DFT results

HgZn3Se3Te [R3m] by Stillinger-Weber (force field) => elastic constant C44 19.44 GPa, Poisson's ratio (Hill average) 0.327, longitudinal speed of sound in a polycrystal 4.006 km/s, transverse speed of sound in a polycrystal 2.031 km/s, elastic Debye temperature 230.7 K
Zr$_{2}$AuGa [I4/mmm, tetragonal] by PET-OMat-S (machine-learned potential) => elastic constant C44 75.17 GPa, Poisson's ratio (Hill average) 0.387, longitudinal speed of sound in a polycrystal 4.011 km/s, transverse speed of sound in a polycrystal 1.722 km/s, elastic Debye temperature 215.7 K